First-principles data

r2SCAN predicts that DyPtBi (F-43m) has an average phonon frequency of the Dy atoms of 115 cm⁻¹, an average phonon frequency of the Pt atoms of 92 cm⁻¹ and an average phonon frequency of the Bi atoms of 100 cm⁻¹. r2SCAN gives K4GeO4 (P-1) an average phonon frequency of the K atoms of 136 cm⁻¹, an average phonon frequency of the Ge atoms of 283 cm⁻¹ and an average phonon frequency of the O atoms of 375 cm⁻¹. r2SCAN gives Cu₆TaNbSe₈ (F-43m) an average phonon frequency of the Cu atoms of 132 cm⁻¹, an average phonon frequency of the Ta atoms of 160 cm⁻¹, an average phonon frequency of the Nb atoms of 231 cm⁻¹ and an average phonon frequency of the Se atoms of 163 cm⁻¹. r2SCAN+U gives YTiSi₂O₇ (C2) an average phonon frequency of the Y atoms of 186 cm⁻¹, an average phonon frequency of the Ti atoms of 283 cm⁻¹, an average phonon frequency of the Si atoms of 587 cm⁻¹ and an average phonon frequency of the O atoms of 498 cm⁻¹. r2SCAN predicts that Pr₃WO₆(BO₃) (P6₃) has an average phonon frequency of the Pr atoms of 143 cm⁻¹, an average phonon frequency of the W atoms of 197 cm⁻¹, an average phonon frequency of the B atoms of 906 cm⁻¹ and an average phonon frequency of the O atoms of 450 cm⁻¹. r2SCAN predicts that CaCoN₃ (C2/m) has an average phonon frequency of the Ca atoms of 200 cm⁻¹, an average phonon frequency of the Co atoms of 258 cm⁻¹ and an average phonon frequency of the N atoms of 562 cm⁻¹. r2SCAN gives MgZrNi₂Sb₂ (I-42d) an average phonon frequency of the Mg atoms of 230 cm⁻¹, an average phonon frequency of the Zr atoms of 183 cm⁻¹, an average phonon frequency of the Ni atoms of 189 cm⁻¹ and an average phonon frequency of the Sb atoms of 144 cm⁻¹. r2SCAN+rVV10 predicts that MgHg₂Se₂S (Cmc2₁) has an average phonon frequency of the Mg atoms of 251 cm⁻¹, an average phonon frequency of the Hg atoms of 57 cm⁻¹, an average phonon frequency of the Se atoms of 144 cm⁻¹ and an average phonon frequency of the S atoms of 235 cm⁻¹.